[r²SCAN+rVV10 with HSE06 band edges] ScInS3 (space group Cmc21), Mg on In's site, in the growth that favours it most: E_form at the VBM (q = +1) = 1.41 eV, E_form at the VBM (q = 0) = 1.51 eV, E_form at the VBM (q = -1) = 1.75 eV
[r²SCAN+rVV10] CdF2(111) (Fm-3m) covered by SnSb2Te4(0001) (R-3m): interfacial work of separation = 0.312 J m-2, d_min (film–substrate) = 3.04 Å, interface dipole barrier = -0.523 eV
[HSE06 hybrid DFT] RuGa2Al6 (space group P-62m): E_form = -0.27 eV per atom
[vdW-DF2] MgIn2O4 (space group Cmce): E_form = -2.05 eV per atom
[r2SCAN meta-GGA] Y2Rh5As2 (space group P4/mmm): 4p-projected electron count per As site in the occupied bands = 3.4, occupied As 4p band centre relative to E_F = -4.91 eV
[r²SCAN+rVV10] BaPt4Sb6 (space group C2/c): energy above the hull (EAH) = 0.0 meV per atom, atomisation energy per atom = 4.66 eV per atom, mass density = 10.14 g/cm^3, formation energy per atom including spin-orbit coupling = -0.684 eV per atom
[r²SCAN+U] Mn2O(BO3) (space group P21/c), (10-1) surface plane, outermost layer Mn2O3B, subsurface O: outward displacement of the outermost B atoms relative to the slab centre = -0.06 Å
[r2SCAN meta-GGA] Ca3Rh2Pt2Ge4 (space group Immm): density of states at the Fermi level = 0.38 per eV per atom